Simulation summary

W<sub>2</sub>Ag (#139)
functional: DFT (PBEsol)
conventional cell volume: 95.38 Å³
number of formula units Z: 2

Zr<sub>6</sub>C<sub>2</sub>O (#58)
functional: DFT (PBEsol)
unit-cell volume: 292.0 Å³
number of atoms in the cell: 18

TeSe (#152)
functional: r²SCAN+rVV10
unit cell volume: 181.7 Å³
number of formula units Z: 3

MnSnVO6 (P42nm)
functional: r²SCAN+U+rVV10
unit cell volume (Z = 2): 185.6 Å³

YN (P63/mmc)
functional: r2SCAN meta-GGA
unit-cell volume (Z = 2): 68.59 Å³

Ca<sub>4</sub>Sn<sub>2</sub>TeSe<sub>5</sub> (#12)
functional: DFT (PBEsol)
unit cell volume (24 atoms): 645.8 Å³
volume per atom: 26.91 Å³

Y<sub>8</sub>Fe<sub>5</sub>B<sub>12</sub> (#44)
functional: DFT (PBE)
unit cell volume (50 atoms): 688.5 Å³

EuAgAs (#194)
functional: DFT (PBE)
unit-cell volume: 143.5 Å³
number of formula units Z: 2
volume per atom: 23.91 Å³

CH<sub>6</sub>N<sub>4</sub>O<sub>4</sub> (#14)
functional: rVV10
conventional cell volume: 524.0 Å³
number of formula units Z: 4

Sc<sub>4</sub>SSe<sub>5</sub> (#12)
functional: HSE06 hybrid DFT
cell volume V: 476.0 Å³
number of atoms in the cell: 20

Li<sub>6</sub>LaYAs<sub>4</sub> (#164)
functional: optB86b-vdW
unit cell volume: 217.3 Å³
number of formula units Z: 1

In<sub>2</sub>Ga<sub>2</sub>As<sub>3</sub>Sb (#6)
functional: PBEsol+D3(BJ)
volume of the unit cell: 207.2 Å³
number of formula units Z: 1

BaB<sub>6</sub> (#221)
functional: DFT-LDA
cell volume V (Z = 1): 74.48 Å³

In<sub>4</sub>P<sub>3</sub>Sb (#38)
functional: DFT-LDA
conventional cell volume: 431.9 Å³
number of formula units Z: 2

SnMgSe<sub>2</sub> (#99)
functional: rev-vdW-DF2
volume of the unit cell: 109.3 Å³
number of formula units Z: 1

Ge<sub>5</sub>Se<sub>4</sub>S (#8)
functional: r2SCAN meta-GGA
conventional cell volume: 468.8 Å³
number of formula units Z: 2
volume per atom: 23.44 Å³